Simulation summary

TlCrS2 in R-3m by r2SCAN+rVV10 -> volume of the conventional unit cell (hexagonal axes, Z = 3) 244.7 Å³
B2 TaRu in Pm-3m by r²SCAN -> unit-cell volume (2 atoms) 31.56 Å³
Nb3AsP2 in Fdd2 by PBEsol -> unit cell volume (Z = 8) 771.6 Å³, volume per atom 16.08 Å³
AsC<sub>2</sub>GaV<sub>4</sub> in #187 by HSE06 -> volume of the unit cell 92.36 Å³, number of formula units Z 1
LiMnO<sub>4</sub>Ti in #15 by r2SCAN+U -> volume of the conventional unit cell 296.8 Å³, number of atoms in the cell 28
BaSr<sub>2</sub>Te<sub>4</sub>Zn in #10 by rMS-RPBEl -> conventional cell volume (Z = 1) 306.2 Å³
AlAsGaN in #156 by PBEsol -> unit cell volume 65.90 Å³, number of atoms in the cell 4
AuCd2InSe4 in I-42m by HSE06 -> unit cell volume 453.1 Å³, number of atoms in the cell 16
ordered Cd<sub>0.25</sub>Hg<sub>0.75</sub>S in #215 by TM -> unit-cell volume 206.1 Å³, number of atoms in the cell 8
Al<sub>3</sub>Ni<sub>2</sub>PdY<sub>3</sub> in #174 by r2SCAN+rVV10 -> unit cell volume 166.4 Å³, number of formula units Z 1
A-type O<sub>3</sub>Pr<sub>2</sub> in #164 by r²SCAN -> conventional cell volume (Z = 1) 79.55 Å³
F<sub>4</sub>Li<sub>2</sub>Mn in #31 by PBE -> unit cell volume (14 atoms) 198.0 Å³, volume per atom 14.14 Å³
MoFe3Pt4 in Pmma by r²SCAN -> conventional cell volume (Z = 2) 228.2 Å³
NiO<sub>4</sub>Te in #13 by r²SCAN -> unit cell volume (12 atoms) 129.1 Å³
CsCl-type CuY by PBE -> volume of the unit cell (Z = 1) 42.18 Å³
Cd<sub>3</sub>Mg<sub>2</sub>O<sub>6</sub>Zn in #8 by SevenNet-l3i5 (machine-learned potential) -> unit cell volume 348.2 Å³, number of atoms in the cell 24